DFT results

## ordered Sn<sub>0.25</sub>Si<sub>0.75</sub>O<sub>2</sub> (R3m, no. 160)
DFT (LDA) results
unit cell volume (hexagonal axes): 692.7 Å³
number of atoms in the cell: 36

## WNi<sub>3</sub> (P4/mmm, no. 123)
PET-OMat-S (machine-learned potential) results
volume of the unit cell: 48.57 Å³
number of atoms in the cell: 4

## MgMo<sub>2</sub>O<sub>4</sub> (Fd-3m, no. 227)
BLYP results
conventional cell volume (56 atoms): 652.9 Å³
volume per atom: 11.66 Å³

## Pd<sub>2</sub>CdAuZn (Cmcm, no. 63)
PET-OMat-S (machine-learned potential) results
volume of the conventional unit cell: 330.2 Å³
number of formula units Z: 4

## ferroelectric orthorhombic HfO<sub>2</sub>
DFT-r2SCAN results
unit-cell volume: 131.7 Å³
number of formula units Z: 4

## SrCuTeO<sub>6</sub> (P-31m, no. 162)
DFT-r2SCAN results
volume of the conventional unit cell: 253.6 Å³
number of atoms in the cell: 18
volume per atom: 14.09 Å³

## Bi<sub>2</sub>O<sub>2</sub>ClBr (P4mm, no. 99)
PET-MAD-S 1.6+D3(BJ) (machine-learned potential) results
unit cell volume: 118.1 Å³
number of formula units Z: 1
volume per atom: 19.69 Å³

## Na<sub>3</sub>VO<sub>4</sub> (Pmn2<sub>1</sub>, no. 31)
DFT-r2SCAN results
unit cell volume: 235.2 Å³
number of atoms in the cell: 16
volume per atom: 14.70 Å³

## SrAgAs (P-6m2, no. 187)
DFT-HSE06 results
unit cell volume: 76.62 Å³
number of atoms in the cell: 3

## Nb<sub>2</sub>WCrN<sub>2</sub> (P4mm, no. 99)
DFT-PBEsol results
cell volume: 69.40 Å³
number of formula units Z: 1
volume per atom: 11.57 Å³

## wurtzite CdO (P6<sub>3</sub>mc, no. 186)
TPSS results
cell volume V: 67.23 Å³
number of atoms in the cell: 4

## AlP (Fd-3, no. 203)
DFT-r2SCAN results
unit cell volume: 6568 Å³
number of atoms in the cell: 192
volume per atom: 34.21 Å³

## BaScInBr<sub>6</sub> (P2<sub>1</sub>, no. 4)
r2SCAN+rVV10 results
cell volume V: 580.1 Å³
number of formula units Z: 2

## Ac<sub>2</sub>OsGa (Pmmn, no. 59)
r2SCAN+rVV10 results
volume of the unit cell: 226.2 Å³
number of formula units Z: 2

## Ag<sub>6</sub>Al (I4/mmm, no. 139)
DFT-r2SCAN results
volume of the unit cell: 237.3 Å³
number of atoms in the cell: 14

## LuCo<sub>2</sub>Ge<sub>2</sub> (I4/mmm, no. 139)
PET-OMat-S (machine-learned potential) results
unit cell volume: 154.4 Å³
number of formula units Z: 2

## LuWN<sub>3</sub> (R3c, no. 161)
DFT-r2SCAN results
unit cell volume (hexagonal axes): 362.3 Å³
number of atoms in the cell: 30

## Co2SiO4 (Pnma)
r2SCAN+rVV10 results
volume of the unit cell (Z = 4): 289.5 Å³

## Y<sub>2</sub>CuSi (R3m, no. 160)
r2SCAN+rVV10 results
cell volume V (hexagonal axes): 286.1 Å³
number of atoms in the cell: 12

## TaWMn4 (F-43m)
DFT-r2SCAN results
conventional cell volume (24 atoms): 318.0 Å³

## Si<sub>2</sub>C<sub>3</sub> (C2/m, no. 12)
GFN1-xTB (tight binding) results
unit cell volume (20 atoms): 208.8 Å³
volume per atom: 10.44 Å³

## ScInS<sub>3</sub> (Cmc2<sub>1</sub>, no. 36)
HSE06+D3 results
cell volume (Z = 4): 446.8 Å³

## ordered Cd<sub>0.5</sub>Hg<sub>0.25</sub>Zn<sub>0.25</sub>S (Cm, no. 8)
DFT-PBEsol results
unit cell volume (32 atoms): 700.2 Å³

## AuIn2Sn2 (C2/c)
DFT-r2SCAN results
cell volume (Z = 4): 499.5 Å³

## Nb<sub>2</sub>VMo (Fm-3m, no. 225)
BEEF-vdW results
conventional cell volume (Z = 4): 262.6 Å³

## Zr<sub>8</sub>O<sub>13</sub> (R-3, no. 148)
DFT-PBE results
cell volume (hexagonal axes, 63 atoms): 924.1 Å³
volume per atom: 14.67 Å³

## Li2SrTiS4 (I-42m, #121)
DFT-r2SCAN results
cell volume: 345.1 Å³
number of atoms in the cell: 16

## YRhSi (P4/nmm, no. 129)
DFT-PBEsol results
unit cell volume: 109.7 Å³
number of formula units Z: 2

## Ni<sub>4</sub>Cu<sub>3</sub> (I4/mmm, no. 139)
EAM (force field) results
volume of the unit cell (Z = 2): 158.1 Å³

## Fe<sub>15</sub>Si (Pm-3m, no. 221)
DFT-r2SCAN results
unit cell volume (Z = 1): 186.2 Å³
volume per atom: 11.64 Å³

## CoNiRh4S8 (F-43m)
DFT-PBE results
conventional cell volume (Z = 4): 913.2 Å³

## In<sub>2</sub>AlBN<sub>4</sub> (Amm2, no. 38)
DFT-PBEsol results
unit cell volume (16 atoms): 182.6 Å³
volume per atom: 11.42 Å³